## RuCu5O4 (P-1)
r²SCAN results
remark: the magnetic order is undecided
net magnetic moment: 0.00 μB per formula unit

## K7Sc2In7O16 (R3m)
r²SCAN results
total spin moment per formula unit: 0.00 μB

## CrHf4C2N3 (I4mm)
GGA-PBEsol results
remark: not the ground state
magnetic moment: 2.07 μB/formula unit

## TcCrLa2O8 (P-1)
PBE+U results
magnetic moment: 0.00 μB/formula unit

## Sn3MgCa2Te6 (P-3m1)
HSE06+D3 results
total magnetic moment per formula unit: 0.00 μ_B

## MoVKO6 (Cm)
GGA-PBEsol results
total spin moment: 0.00 μB/formula unit

## Gd2Ba5Te4Se4 (Cmmm)
r2SCAN+rVV10 results
net moment: 0.00 μB/formula unit

## GaYb (Cmcm)
r²SCAN results
magnetic moment: 0.00 μB/formula unit

## CoFeWSi (F-43m)
LDA results
remark: another spin order may be lower
magnetic moment per formula unit: 2.20 μB

## AlOs2ReY2 (C2/m)
r²SCAN results
remark: the magnetic order is undecided
total spin moment: 0.57 μB per formula unit

## La3SiBr3 (Pm-3m)
r2SCAN+rVV10 results
magnetic moment per formula unit: 0.00 μB

## LiMnP2 (P21/c)
GGA-PBE results
magnetic moment: 0.00 μB/formula unit

## Fe4TiZr2As4 (Pm)
r²SCAN results
magnetic moment per formula unit: 0.00 μB

## Fe2NiAsTe2 (Pm)
r²SCAN results
net magnetic moment: 0.7 μB per formula unit

## Sr2HoSbO6 (P21/c)
r²SCAN results
remark: 4f moments left out
magnetic moment: 0.00 μB/formula unit

## Dy2NiSi6 (Cmce)
r²SCAN results
remark: 4f moments left out
total spin moment: 0.00 μB per formula unit

## Co5Ge3 (Cmmm)
r²SCAN results
remark: other calculations of this phase find no net moment
magnetic moment per formula unit: 1.78 μB

## InMg2AgTe4 (I-42m)
r²SCAN results
magnetic moment: 0.00 μB/formula unit

## Co3La2 (Cmce)
r²SCAN results
remark: other calculations of this phase find no net moment
magnetic moment: 3.23 μB per formula unit

## RuNaF6 (C2)
optPBE-vdW results
remark: another spin order may be lower
magnetic moment: 3.00 μB per formula unit

## Mn2SeTe (Cm)
GGA-PBEsol results
total spin moment per formula unit: 0.00 μB

## Lu2Pb2O5 (P21/m)
HSE06 results
total magnetic moment per formula unit: 0.00 μ_B

## CsLiN6 (Cmcm)
r2SCAN+rVV10 results
magnetic moment: 0.00 μB/formula unit

## EuNpO4 (C2/c)
r2SCAN+U results
net magnetisation: 8.00 μB per formula unit

## Mo7Si3 (I-4m2)
r²SCAN results
net magnetic moment: 0.00 μB per formula unit

## Ag16InGa8Al7Se32 (I-4)
HSEsol results
total magnetic moment per formula unit: 0.00 μ_B

## CsBH4S4 (P4/n)
r²SCAN results
total magnetic moment: 0.00 μB/formula unit

## Ti3MnSe6 (R-3)
r²SCAN results
magnetic moment per formula unit: 3.01 μB

## SiPS (Pnna)
HSE06+D3 results
total magnetic moment per formula unit: 0.00 μ_B

## SrNb2 (Cmcm)
r²SCAN results
total magnetic moment: 0.00 μB per formula unit

## Ru2CeSi2 (I4/mmm)
GGA-PBEsol results
net magnetic moment: 0.27 μB/formula unit

## SmLiSe2 (I41/amd)
GGA-PBE results
remark: 4f moments left out
net magnetisation: 0.00 μB per formula unit